Simulation summary

HSE06+SOC predicts that electrons in La2MgPtO6 (R-3) has a Seebeck coefficient at 900 K (doping 1e+18 per cm³) of -775 μV/K, a Seebeck coefficient at 900 K (doping 1e+19 per cm³) of -576 μV/K, a Seebeck coefficient at 900 K (doping 1e+20 per cm³) of -378 μV/K and a Seebeck coefficient at 900 K (doping 1e+21 per cm³) of -185 μV/K.
HSE06+SOC predicts that p-type conduction in TeO2 (C2/c, no. 15) has a Seebeck coefficient at 900 K (doping 1e+18 per cm³) of 672 μV/K, a Seebeck coefficient at 900 K (doping 1e+19 per cm³) of 474 μV/K, a Seebeck coefficient at 900 K (doping 1e+20 per cm³) of 280 μV/K and a Seebeck coefficient at 900 K (doping 1e+21 per cm³) of 118 μV/K.
r²SCAN+SOC gives electrons as charge carriers in Ba2La2ZnW2O12 (R-3, no. 148) (remark: The electrons are so heavy that they may hop rather than move in bands, which the calculation assumes) a Seebeck coefficient at 900 K (doping 1e+18 per cm³) of -821 μV/K, a Seebeck coefficient at 900 K (doping 1e+19 per cm³) of -622 μV/K, a Seebeck coefficient at 900 K (doping 1e+20 per cm³) of -424 μV/K and a Seebeck coefficient at 900 K (doping 1e+21 per cm³) of -224 μV/K.
r²SCAN+SOC gives electrons as charge carriers in C14H8Ag2N8 (P-1, no. 2) a Seebeck coefficient at 900 K (doping 1e+18 per cm³) of -691 μV/K, a Seebeck coefficient at 900 K (doping 1e+19 per cm³) of -493 μV/K, a Seebeck coefficient at 900 K (doping 1e+20 per cm³) of -296 μV/K and a Seebeck coefficient at 900 K (doping 1e+21 per cm³) of -102 μV/K.